Computed values

| crystal | symmetry | case | theory | remark | enthalpy of formation [eV per atom] | observed |
|---|---|---|---|---|---|---|
| Ag0.067Sr0.933O | Fm-3m, no. 225 | random alloy | r²SCAN | - | -2.8 | - |
| TiNiPtAl | F-43m, no. 216 | - | RPA@r2SCAN | - | -0.8 | - |
| La2Pt2Pd4B | I4/mmm, no. 139 | - | OFR2 | doubtful: it includes the strain energy of another functional's geometry | -0.8 | - |
| Sr3GeSe4 | Pmn21, no. 31 | - | r2SCAN+rVV10 | - | -1.8 | - |
| SnVO4 | P-1, no. 2 | - | r2SCAN+U | - | -2.2 | - |
| ordered K0.5Na0.5Ta0.5Nb0.5O3 | Pmmm, no. 47 | - | SevenNet-0 (machine-learned potential) | - | -2.6 | - |
| VMoSe3Te | Imm2, no. 44 | - | rev-vdW-DF2 | - | -0.6 | - |
| C6H18Si2S | C2/c, no. 15 | - | r2SCAN+rVV10 | - | -0.3 | - |
| LiSr2O6I | R-3 | - | r2SCAN+D4 | - | -2.1 | - |
| A15 Zr3Sn | - | - | r²SCAN | - | -0.4 | - |
| La2Pd5Ag | I4/mmm, no. 139 | - | r²SCAN | - | -0.7 | - |
| ordered Cs0.5Li0.5AgCl2 | I-42m, no. 121 | - | r2SCAN+rVV10 | - | -1.4 | - |
| Hg2PO3F | Ibam, no. 72 | - | r²SCAN | - | -1.7 | - |
| Ba5Sb2O2 | P4/mmm, no. 123 | - | r2SCAN+rVV10 | - | -2.0 | - |
| Mg6ZnAl | Pm-3, no. 200 | - | DFT-LDA | - | 0.0 | - |
| CaZnHf2N4 | R3m, no. 160 | - | r²SCAN | - | -1.5 | - |
| ordered Ge0.7Si0.3 | R3m, no. 160 | - | GGA-PBEsol | - | 0.0 | - |
| AuSn | Cmmm, no. 65 | - | WC | - | -0.1 | AuSn (hexagonal, P63/mmc): formation enthalpy = -30.5 kJ/mol (298 K) |
| Cs2LiInP2 | Ibam, no. 72 | - | r2SCAN+rVV10 | - | -0.7 | - |
| ScCoPtIn | F-43m, no. 216 | - | r²SCAN | - | -0.7 | - |
| Ti3CrRu4 | P4/mmm, no. 123 | - | r²SCAN | - | -0.6 | - |
| CaTlPb2 | P42/mmc, no. 131 | - | r²SCAN | - | -0.4 | - |
| Sr3Ga2SnGe3O14 | P321, no. 150 | - | r²SCAN | - | -2.3 | - |
| YSc2Fe | P4/mmm, no. 123 | - | r²SCAN | - | 0.1 | - |